DFT (r2SCAN) gives barium ruthenium nitride (BaRuN₃) in Pmc2₁ (remark: doubtful) an enthalpy of formation of -0.4 eV per atom. r2SCAN+D3(BJ) gives Sb₄SSe₃Te₂ in R3m an enthalpy of formation of -0.2 eV per atom. DFT (r2SCAN) gives CaYAgSe3 in Cmcm an enthalpy of formation of -1.7 eV per atom. DFT (r2SCAN) gives AlAsS₄ in I4̄ an enthalpy of formation of -0.5 eV per atom. MACE-MPA-0 (machine-learned potential) gives barium lead tantalum oxide (Ba₃PbTa₂O₉) in P3̄m1 an enthalpy of formation of -2.8 eV per atom. DFT (r2SCAN) gives Fr₂AgYBr₂Cl₄ in I4/mmm an enthalpy of formation of -2.1 eV per atom. hybrid DFT (HSE06) predicts that Pd₇In intermetallic in Fm3̄m has an enthalpy of formation of -0.3 eV per atom. DFT (r2SCAN) gives W₂Re intermetallic in Cmmm an enthalpy of formation of 0.0 eV per atom. DFT (r2SCAN) gives potassium magnesium platinum oxide (K₂MgPt₂O₆) in C2/m an enthalpy of formation of -1.5 eV per atom. DFT (LDA) predicts that a two-dimensional crystal of Hf₂S₃Te in Pm (1 layer) (remark: doubtful: it includes the strain energy of another functional's geometry) has an enthalpy of formation of -1.4 eV per atom. DFT (PBEsol) predicts that Zr₂GeC in R3̄m has an enthalpy of formation of -0.9 eV per atom. DFT (r2SCAN) gives Rh2CuAl3 in P4/mmm an enthalpy of formation of -0.9 eV per atom. DFT (r2SCAN) gives Ag₅Au₄Sn intermetallic in P1̄ an enthalpy of formation of -0.1 eV per atom. DFT (LDA) predicts that Sn3S2BrCl in Cm (remark: doubtful: it includes the strain energy of another functional's geometry) has an enthalpy of formation of -0.7 eV per atom. hybrid DFT (HSE06) predicts that yttrium silver silicide (Y₂Ag₅Si₂) in P4/mmm has an enthalpy of formation of -0.2 eV per atom. DFT (r2SCAN) predicts that Pd₂Sn intermetallic in Pnma has an enthalpy of formation of -0.5 eV per atom. DFT (PBEsol) predicts that silver thallium aluminum selenide (AgTl₄AlSe₈) in P4̄2m has an enthalpy of formation of -0.3 eV per atom. DFT (r2SCAN) predicts that Mg₃Ag₂Bi intermetallic in P4/mmm has an enthalpy of formation of -0.1 eV per atom. r2SCAN+rVV10 predicts that C₇H₈BNO₂ in P2₁2₁2₁ has an enthalpy of formation of -0.3 eV per atom. MS2 predicts that YNiAuZn in R3m (remark: doubtful: it includes the strain energy of another functional's geometry) has an enthalpy of formation of -0.5 eV per atom. DFT (r2SCAN) predicts that MgTiPtZn intermetallic in F4̄3m has an enthalpy of formation of -0.6 eV per atom. DFT (r2SCAN) gives FeNbN in P4/nmm an enthalpy of formation of -0.8 eV per atom. DFT (LDA) predicts that SrPdCoAl₅ intermetallic in Imm2 (remark: doubtful: it includes the strain energy of another functional's geometry) has an enthalpy of formation of -0.5 eV per atom. r2SCAN+U predicts that sodium nickel oxide (Na₂Ni₃O₆) in P1̄ has an enthalpy of formation of -1.2 eV per atom. DFT (r2SCAN) predicts that strontium niobium oxide (SrNb₂O₅) in Pmmm has an enthalpy of formation of -2.8 eV per atom. DFT (r2SCAN) predicts that Ca2Au5Ga3 in P-4m2 has an enthalpy of formation of -0.5 eV per atom. DFT (r2SCAN) predicts that Na₃PO₂S₂ in Pbca has an enthalpy of formation of -1.7 eV per atom. DFT (r2SCAN) predicts that Cs₂H₄AsP in Imm2 has an enthalpy of formation of -0.4 eV per atom. DFT (r2SCAN) gives palladium lead arsenide (Pd₃Pb₂As) in Cmc2₁ an enthalpy of formation of -0.4 eV per atom. DFT (LDA) gives strontium cadmium oxide (Sr₂CdO₃) in Immm (remark: doubtful: it includes the strain energy of another functional's geometry) an enthalpy of formation of -2.6 eV per atom. DFT (r2SCAN) gives Zr5Si3Bi in P63/mcm an enthalpy of formation of -0.6 eV per atom. In experiments on Pt2Si (I4/mmm), the formation enthalpy is -0.73719 eV/atom. vdW-DF-cx predicts that platinum silicide (Pt₂Si) in I4/mmm has an enthalpy of formation of -0.7 eV per atom.